Crystal & Space group & Case & Method & Calculated smallest direct gap [eV] \\
\hline
Cl1 H3 Pb1 & Cmc2_1 & at 1 GPa & r2SCAN+D3(BJ) & 3.938 \\